First-principles data

PET-OMAD-S (machine-learned potential) gives hexagonal calcium gold arsenide CaAuAs in P6₃mc a volume of the conventional unit cell of 130.7 Å³, a number of atoms in the cell of 6 and a volume per atom of 21.78 Å³. PBEsol+D3 gives MgZn5 in P-6m2 a volume of the conventional unit cell (6 atoms) of 87.10 Å³ and a volume per atom of 14.52 Å³. MACE-MPA-0 (machine-learned potential) gives orthorhombic Ta-Ru-Co-Al compound TaRuCoAl in Pmmm a volume of the conventional unit cell of 55.50 Å³ and a number of formula units Z of 1. mBEEF predicts that cubic strontium zinc nitride Sr₃ZnN in Pm-3m has a volume of the conventional unit cell of 145.7 Å³ and a number of formula units Z of 1. r2SCAN+rVV10 gives monoclinic Cs₄H₂IBr in P2/m a volume of the conventional unit cell of 327.9 Å³ and a number of atoms in the cell of 8. HSE predicts that hexagonal Ca-Ni compound CaNi in P6₃/mmc has a volume of the conventional unit cell of 87.65 Å³ and a number of atoms in the cell of 4. GGA-PBEsol gives Cr2Rh3Cu in P4/mmm a volume of the conventional unit cell of 74.95 Å³, a number of atoms in the cell of 6 and a volume per atom of 12.49 Å³. GGA-PBE predicts that AgAu2N in P4/mmm has a volume of the conventional unit cell of 80.95 Å³ and a number of formula units Z of 1. r²SCAN gives hexagonal ordered W₀.₅Mo₀.₅N in P6₃/mmc a volume of the conventional unit cell of 81.02 Å³ and a number of atoms in the cell of 8. GFN1-xTB (tight binding) predicts that trigonal ordered Sn₀.₂Si₀.₈C in P3m1 has a volume of the conventional unit cell (10 atoms) of 116.6 Å³. r²SCAN predicts that monoclinic Ag₂La₄As₄SO in Cm has a volume of the conventional unit cell (Z = 2) of 583.5 Å³. r2SCAN+U gives triclinic Cs₂NiN₄O₁₂ in P-1 a volume of the conventional unit cell (38 atoms) of 604.2 Å³. r2SCAN+D3(BJ)-ATM predicts that In3Ga3Sb2P4 in Cm has a volume of the conventional unit cell of 605.7 Å³ and a number of atoms in the cell of 24. MACE-MPA-0 (machine-learned potential) gives tetragonal magnesium tin cadmium sulfide Mg₂SnCdS₄ in P4/mmm a volume of the conventional unit cell (8 atoms) of 166.1 Å³ and a volume per atom of 20.76 Å³. r²SCAN predicts that trigonal Sb₂Te₃ (antimony(III) telluride) in P-3m1 has a volume of the conventional unit cell of 173.2 Å³, a number of atoms in the cell of 5 and a volume per atom of 34.63 Å³. r²SCAN predicts that cubic Nb-Co-Ga compound NbCo₄Ga in F-43m has a volume of the conventional unit cell (24 atoms) of 299.8 Å³ and a volume per atom of 12.49 Å³. r2SCAN+rVV10 gives orthorhombic InSb₂Te₄ in Cmcm a volume of the conventional unit cell (Z = 4) of 895.7 Å³ and a volume per atom of 31.99 Å³. r²SCAN gives AlNbO4 in C2/m a volume of the conventional unit cell of 247.2 Å³, a number of atoms in the cell of 24 and a volume per atom of 10.30 Å³. r²SCAN gives tetragonal dysprosium manganese silicide DyMn₂Si₂ in I4/mmm a volume of the conventional unit cell of 157.2 Å³, a number of formula units Z of 2 and a volume per atom of 15.72 Å³. r²SCAN gives tetragonal Mn-Ni-Ga compound MnNi₃Ga in I4mm a volume of the conventional unit cell of 464.4 Å³ and a number of atoms in the cell of 40. DFT-LDA predicts that tetragonal silver zinc lead sulfide Ag₂ZnPbS₄ in I-4 has a volume of the conventional unit cell of 355.4 Å³ and a number of atoms in the cell of 16. GGA-PBEsol predicts that monoclinic lithium nickel hydride Li₃NiH₆ in C2/m (remark: doubtful: it relaxed to a cell whose proportions differ from the given one's by over 8%) has a volume of the conventional unit cell of 155.1 Å³, a number of atoms in the cell of 20 and a volume per atom of 7.757 Å³. r2SCAN+rVV10 gives tetragonal Sc₂RbI₂F₅ in I4/mmm a volume of the conventional unit cell of 433.6 Å³ and a number of formula units Z of 2. r²SCAN predicts that tetragonal platinum phosphide Pt₆P in P4/mmm has a volume of the conventional unit cell of 107.2 Å³ and a number of formula units Z of 1. HSE06+D3(BJ) gives trigonal GaSbSSe₂ in P3m1 a volume of the conventional unit cell (5 atoms) of 111.8 Å³. r²SCAN predicts that Cu4Au in C2/m has a volume of the conventional unit cell (Z = 2) of 127.9 Å³. r²SCAN predicts that orthorhombic zirconium gallium germanide ZrGa₂Ge in Cmcm has a volume of the conventional unit cell (32 atoms) of 567.7 Å³. r²SCAN predicts that CuBe2InTe4 in I-4 has a volume of the conventional unit cell (16 atoms) of 419.2 Å³ and a volume per atom of 26.20 Å³. GGA-PBEsol gives ScMgPdCu in P4/nmm a volume of the conventional unit cell of 130.5 Å³ and a number of formula units Z of 2. r²SCAN gives tetragonal Ga₂Co₂Ir₂MnHf in P-4m2 a volume of the conventional unit cell of 110.6 Å³ and a number of atoms in the cell of 8. GGA-PBEsol predicts that tetragonal zinc indium telluride Zn₅InTe in P4/mmm has a volume of the conventional unit cell (Z = 1) of 133.2 Å³ and a volume per atom of 19.03 Å³. EAM (force field) gives trigonal Co-Ag-Cu compound CoAg₄Cu₃ in P3m1 a volume of the conventional unit cell of 117.9 Å³ and a number of formula units Z of 1.